First-principles data

Calculations on the (101) surface of CeRu2Si2 (space group I4/mmm) (ending in Si over Ru) with DFT (r2SCAN) yield a displacement of surface silicon atoms away from the middle of the slab of -0.05 Å. With DFT (r2SCAN), we obtain for the (010) surface of Y4Mg2C (space group Cmmm) (ending in Mg over Y) a displacement of surface magnesium atoms away from the middle of the slab of -0.28 Å. With DFT (r2SCAN), we obtain for a (100)-oriented surface of Mo3NiB3 (space group Cmcm, no. 63) (Mo3NiB3-terminated, with Mo3NiB3 beneath) a displacement of surface molybdenum atoms away from the middle of the slab of -0.12 Å, a displacement of surface nickel atoms away from the middle of the slab of -0.06 Å and a displacement of surface boron atoms away from the middle of the slab of -0.11 Å. Calculations on a (011)-oriented surface of CsTbSiS4 (space group P212121, no. 19) (terminated by S (out of 3 S), with a half-occupied layer of Tb, S, Si, 2 S (out of 3 S) and Cs beneath) with r2SCAN+rVV10 yield a displacement of surface sulfur atoms away from the middle of the slab of -0.11 Å. Calculations on a (111)-oriented surface of Sc2CuAu (space group Fm-3m, no. 225) (terminated by a half-occupied layer of Cu, with Sc beneath) with DFT (r2SCAN) yield a displacement of surface copper atoms away from the middle of the slab of -0.50 Å. With r2SCAN+U, we obtain for a (001)-oriented surface of LuV2O6 (space group P-1, no. 2) (O-terminated, with O and V beneath) a displacement of surface oxygen atoms away from the middle of the slab of -1.20 Å. With DFT (r2SCAN), we obtain for the (110) surface of ZnV2O6 (space group Pbcn) (ending in O over O and V) a displacement of surface oxygen atoms away from the middle of the slab of -0.57 Å. Calculations on a (110)-oriented surface of antiperovskite Co3InN (terminated by a half-occupied layer of Co, with CoInN beneath) with DFT (r2SCAN) yield a displacement of surface cobalt atoms away from the middle of the slab of -0.30 Å. Calculations on the (10-11) surface of Co2Ni7 (space group P-31m) (ending in CoNi2 over 3 Ni) with DFT (r2SCAN) yield a displacement of surface nickel atoms away from the middle of the slab of -0.12 Å and a displacement of surface cobalt atoms away from the middle of the slab of -0.14 Å. Calculations on the (100) surface of CePd2Ga2 (space group P4/nmm) (ending in CePd2Ga2 over CePd2Ga2) with DFT (r2SCAN) yield a displacement of surface cerium atoms away from the middle of the slab of -0.29 Å and a displacement of surface gallium atoms away from the middle of the slab of 0.06 Å. Calculations on a (0001)-oriented surface of ilmenite AgBiO3 (Ag-terminated, with 3 O beneath) with DFT (r2SCAN) yield a displacement of surface silver atoms away from the middle of the slab of -0.51 Å. Calculations on a (110)-oriented surface of Mn2FeSi (space group F-43m, no. 216) (Mn2FeSi-terminated, with Mn2FeSi beneath) with DFT (r2SCAN) yield a displacement of surface iron atoms away from the middle of the slab of 0.06 Å and a displacement of surface silicon atoms away from the middle of the slab of 0.00 Å. With DFT (r2SCAN), we obtain for a (101)-oriented surface of ScTaRu2 (space group P4/mmm, no. 123) (terminated by a half-occupied layer of Sc, with Ru beneath) a displacement of surface scandium atoms away from the middle of the slab of -0.04 Å. With r2SCAN+U+rVV10, we obtain for a (21-30)-oriented surface of RbNiBr3 (space group P63/mmc, no. 194) (terminated by a half-occupied layer of Ni, with 2 Br beneath) a displacement of surface nickel atoms away from the middle of the slab of -0.52 Å. Calculations on a (10-10)-oriented surface of K6CoS4 (space group P63mc, no. 186) (K-terminated, with 2 K beneath) with r2SCAN+rVV10 yield a displacement of surface potassium atoms away from the middle of the slab of -0.18 Å. With DFT (r2SCAN), we obtain for a (10-10)-oriented surface of YAuSn (space group P63mc, no. 186) (AuSn-terminated, with 2 Y beneath) a displacement of surface gold atoms away from the middle of the slab of -0.19 Å and a displacement of surface tin atoms away from the middle of the slab of 0.13 Å. With DFT (r2SCAN), we obtain for a (100)-oriented surface of Sr2Pd3P3 (space group Immm, no. 71) (Sr2Pd3P3-terminated, with Sr2Pd3P3 beneath) a displacement of surface strontium atoms away from the middle of the slab of -0.01 Å. Calculations on a (010)-oriented surface of γ-LiIO3 (O-terminated, with O beneath) with DFT (r2SCAN) yield a displacement of surface oxygen atoms away from the middle of the slab of -0.51 Å. With DFT (r2SCAN), we obtain for a (01-12)-oriented surface of Al2S3 (space group R-3c, no. 167) (S-terminated, with Al beneath) a displacement of surface sulfur atoms away from the middle of the slab of 0.06 Å.